{"compound": "ZrLiAs", "space_group": "P4/nmm", "method": "the relaxation of a second structure type (r²SCAN)", "calculated Kohn–Sham gap change on transformation to the half-Heusler phase [eV]": 0.00, "volumetric change ΔV/V on adopting the C1_b (half-Heusler) structure [%]": 14.5}